formula	space group	case	measured	theory	result
Mg3Ni5Ga2H3	P4/mmm	element: H	-	a learned potential, harmonic, on a structure that the potential relaxed and DFT didn't	ω_upper/ω_lower of the lowest phonon gap (MLIP, 1 if none) 1.96; MLIP zero-point energy E_ZPE 70.0 meV/atom; vibrational contribution to the entropy at T = 298 K (ML potential) 312 J/(mol K); MLIP-predicted mean hydrogen phonon frequency 1001 cm⁻¹; one-dimensional root-mean-square displacement of hydrogen at 298 K (MLIP) 0.152 angstrom
KAg3S2	P-3m1	element: K	-	a learned potential, harmonic, on a structure that the potential relaxed and DFT didn't	ω_upper/ω_lower of the lowest phonon gap (MLIP, 1 if none) 1.46; MLIP zero-point energy E_ZPE 26.5 meV/atom; vibrational contribution to the entropy at T = 298 K (ML potential) 255.6 J/(mol K); MLIP-predicted mean potassium phonon frequency 75 cm⁻¹; one-dimensional root-mean-square displacement of potassium at 298 K (MLIP) 0.206 angstrom
FeVO4	Cc	-	-	a learned potential, harmonic, on a structure that the potential relaxed and DFT didn't	ω_upper/ω_lower of the lowest phonon gap (MLIP, 1 if none) 1.1; MLIP zero-point energy E_ZPE 73.3 meV/atom; vibrational contribution to the entropy at T = 298 K (ML potential) 100.2 J/(mol K)
Li8Hg3S6	C2	-	-	PET-MAD, harmonic (on a structure that the potential relaxed and DFT didn't)	ω_upper/ω_lower of the lowest phonon gap (MLIP, 1 if none) 1; MLIP zero-point energy E_ZPE 45.7 meV/atom; vibrational contribution to the entropy at T = 298 K (ML potential) 481 J/(mol K); harmonic heat capacity at 298 K by a learned potential 369 J/(mol K)
NiSb2	Pa-3	-	-	a learned potential, harmonic, on a structure that the potential relaxed and DFT didn't	ω_upper/ω_lower of the lowest phonon gap (MLIP, 1 if none) 1.06; MLIP zero-point energy E_ZPE 28.8 meV/atom; vibrational contribution to the entropy at T = 298 K (ML potential) 105.6 J/(mol K)
FeO	R-3m	-	FeO (Fm-3m): standard entropy = 61 J/(mol K) (298 K)	a learned potential, harmonic, on a structure that the potential relaxed and DFT didn't	ω_upper/ω_lower of the lowest phonon gap (MLIP, 1 if none) 1.32; MLIP zero-point energy E_ZPE 56.1 meV/atom; vibrational contribution to the entropy at T = 298 K (ML potential) 47.2 J/(mol K)
Zr15O2	P-3	-	-	PET-MAD, harmonic (on a structure that the potential relaxed and DFT didn't)	ω_upper/ω_lower of the lowest phonon gap (MLIP, 1 if none) 1.1; MLIP zero-point energy E_ZPE 29.9 meV/atom; vibrational contribution to the entropy at T = 298 K (ML potential) 598 J/(mol K); harmonic heat capacity at 298 K by a learned potential 400 J/(mol K)
Ni7O8	Fm-3m	-	-	a learned potential, harmonic, on a structure that the potential relaxed and DFT didn't	ω_upper/ω_lower of the lowest phonon gap (MLIP, 1 if none) 1; MLIP zero-point energy E_ZPE 64.7 meV/atom; vibrational contribution to the entropy at T = 298 K (ML potential) 262 J/(mol K)
PdH	Fm-3m	-	-	a learned potential, harmonic, on a structure that the potential relaxed and DFT didn't	ω_upper/ω_lower of the lowest phonon gap (MLIP, 1 if none) 1; MLIP zero-point energy E_ZPE 44.7 meV/atom; vibrational contribution to the entropy at T = 298 K (ML potential) 55.4 J/(mol K)
Sc3Mg3Pd2Ag	P-62m	-	-	a learned potential, harmonic, on a structure that the potential relaxed and DFT didn't	ω_upper/ω_lower of the lowest phonon gap (MLIP, 1 if none) 1.12; MLIP zero-point energy E_ZPE 29.7 meV/atom; vibrational contribution to the entropy at T = 298 K (ML potential) 321.3 J/(mol K)
CrNiRh	Pmma	-	-	PET-OMat, harmonic, on a structure that the potential relaxed and DFT didn't	ω_upper/ω_lower of the lowest phonon gap (MLIP, 1 if none) 1; MLIP zero-point energy E_ZPE 33.1 meV/atom; vibrational contribution to the entropy at T = 298 K (ML potential) 92.1 J/(mol K)
Zr2WGe2	P4/mbm	element: Ge	-	a learned potential, harmonic, on a structure that the potential relaxed and DFT didn't	ω_upper/ω_lower of the lowest phonon gap (MLIP, 1 if none) 1; MLIP zero-point energy E_ZPE 34.2 meV/atom; vibrational contribution to the entropy at T = 298 K (ML potential) 153.5 J/(mol K); MLIP-predicted mean germanium phonon frequency 214 cm⁻¹; one-dimensional root-mean-square displacement of germanium at 298 K (MLIP) 0.060 angstrom
FeOBr	Pmmn	-	-	PET-OMat, harmonic (on a structure that the potential relaxed and DFT didn't)	ω_upper/ω_lower of the lowest phonon gap (MLIP, 1 if none) 1; MLIP zero-point energy E_ZPE 44.6 meV/atom; vibrational contribution to the entropy at T = 298 K (ML potential) 86.4 J/(mol K); harmonic heat capacity at 298 K by a learned potential 65.1 J/(mol K)
Sr4IrPt3	P63/mmc	-	-	a learned potential, harmonic, on a structure that the potential relaxed and DFT didn't	ω_upper/ω_lower of the lowest phonon gap (MLIP, 1 if none) 1; MLIP zero-point energy E_ZPE 19.2 meV/atom; vibrational contribution to the entropy at T = 298 K (ML potential) 359.2 J/(mol K)
Sr4Sn3VO12	P2_1	-	-	a learned potential, harmonic, on a structure that the potential relaxed and DFT didn't	ω_upper/ω_lower of the lowest phonon gap (MLIP, 1 if none) 1.04; MLIP zero-point energy E_ZPE 60.9 meV/atom; vibrational contribution to the entropy at T = 298 K (ML potential) 434 J/(mol K)
rock salt CdTe	Fm-3m	element: Te	CdTe (F-43m): standard entropy = 100.4 J/(mol K) (298 K); CdTe (cubic, F-43m): heat capacity = 50.4 J/(mol K)	PET-MAD, harmonic (on a structure that the potential relaxed and DFT didn't)	ω_upper/ω_lower of the lowest phonon gap (MLIP, 1 if none) 1; MLIP zero-point energy E_ZPE 13.9 meV/atom; vibrational contribution to the entropy at T = 298 K (ML potential) 105.2 J/(mol K); harmonic heat capacity at 298 K by a learned potential 49.2 J/(mol K); MLIP-predicted mean tellurium phonon frequency 81 cm⁻¹; one-dimensional root-mean-square displacement of tellurium at 298 K (MLIP) 0.128 angstrom